Computed values

Hf3SiO8 in C2/m | PET-OMat-S (machine-learned potential) | volume of the unit cell: 274.1 Å³ | number of atoms in the cell: 24
Sr2ZnPBi in Cmc21, #36 | r²SCAN | volume of the unit cell (20 atoms): 584.2 Å³ | volume per atom: 29.21 Å³
intermetallic BaAuAl2Sn in I4mm, #107 | r²SCAN | volume of the unit cell (Z = 2): 245.0 Å³
indium metal in P-6m2, #187 | r²SCAN+rVV10 | volume of the unit cell: 1482 Å³ | number of atoms in the cell: 54
HgBe7S5Se3 in P3m1, #156 | GAM | volume of the unit cell (16 atoms): 279.3 Å³
intermetallic RhSn4 in P4/mmm, #123 | r²SCAN | volume of the unit cell (5 atoms): 122.6 Å³
CrV2NbN4 in R3m | r²SCAN | volume of the unit cell (hexagonal axes): 227.8 Å³ | number of formula units Z: 3 | volume per atom: 9.490 Å³
cobalt platinum nickel silicide CoPtNi2Si4 in Pm, #6 | vdW-DF-cx | volume of the unit cell (Z = 1): 102.0 Å³
cesium ytterbium fluoride Cs2YbF4 in I4/mmm, #139 | r²SCAN | volume of the unit cell: 311.9 Å³ | number of atoms in the cell: 14
TlCu2SbS4 in C222, #21 | HSE | volume of the unit cell (32 atoms): 707.5 Å³ | volume per atom: 22.11 Å³
calcium dibromide in R-3m, #166 | r²SCAN+rVV10 | volume of the unit cell (hexagonal axes): 581.4 Å³ | number of formula units Z: 6
gallium scandium nitride GaSc4N5 in I4/m, #87 | PET-MAD-S 1.6 (machine-learned potential) | volume of the unit cell: 219.7 Å³ | number of formula units Z: 2
indium gallium antimonide In2Ga3Sb5 in I-4m2, #119 | r²SCANh | volume of the unit cell: 620.7 Å³ | number of formula units Z: 2 | volume per atom: 31.03 Å³
Ce4N2Se3 in C2/c, #15 | GGA-PBEsol | volume of the unit cell: 797.0 Å³ | number of atoms in the cell: 36
CsTe2Se6 in R-3m, #166 | r²SCAN | volume of the unit cell (hexagonal axes, 54 atoms): 1934 Å³ | volume per atom: 35.81 Å³
Sr2FeAuS4 in Cmc21 | r²SCAN | volume of the unit cell: 837.4 Å³ | number of formula units Z: 4
intermetallic Pt3NiCu8 in Pmmm, #47 | MACE-MPA-0 (machine-learned potential) | volume of the unit cell: 154.6 Å³ | number of atoms in the cell: 12
ZrGeTe4 in Cmc21, #36 | GGA-PBEsol | volume of the unit cell: 687.6 Å³ | number of atoms in the cell: 24
tantalum diphosphide in Immm, #71 | vdW-DF | volume of the unit cell: 203.2 Å³ | number of formula units Z: 4
CuAu-type CGSe | PET-OMAD-S+D3(BJ) (machine-learned potential) | volume of the unit cell: 83.12 Å³ | number of atoms in the cell: 4
gallium silicide Ga5Si in C2/m, #12 | r²SCAN | volume of the unit cell: 453.4 Å³ | number of formula units Z: 4
Ni3RuCo4Si3Ge in Pm, #6 | HSE (remark: doubtful) | volume of the unit cell (12 atoms): 138.7 Å³
Mo in Im-3m | GGA-PBEsol | volume of the unit cell (2 atoms): 30.63 Å³
MgB8O6 in P-3 | r²SCAN | volume of the unit cell: 149.2 Å³ | number of atoms in the cell: 15
AgRhO2 in P63/mmc | GGA-PBEsol | volume of the unit cell: 100.4 Å³ | number of formula units Z: 2
TiCoGe in P-62m | PET-OMat-S (machine-learned potential) | volume of the unit cell: 123.9 Å³ | number of atoms in the cell: 9 | volume per atom: 13.77 Å³
sodium titanium niobium oxide Na5TiNb3O12 in P3, #143 | r²SCAN | volume of the unit cell: 253.5 Å³ | number of formula units Z: 1 | volume per atom: 12.07 Å³
tantalum tungsten molybdenum carbide TaW2MoC4 in Pmm2, #25 | SevenNet-0 (machine-learned potential) | volume of the unit cell (8 atoms): 86.90 Å³
La2Ir3CuIn4 in P-4m2 | PET-OMat-S (machine-learned potential) | volume of the unit cell: 223.0 Å³ | number of atoms in the cell: 10
Rb2PtBrCl3 in Amm2, #38 | HSEsol | volume of the unit cell (14 atoms): 459.1 Å³ | volume per atom: 32.79 Å³
MoMnIr2 in P4/mmm | MACE-MPA-0 (machine-learned potential) | volume of the unit cell: 56.49 Å³ | number of formula units Z: 1
CaInGeH in P3m1, #156 | HSE | volume of the unit cell: 81.80 Å³ | number of formula units Z: 1 | volume per atom: 20.45 Å³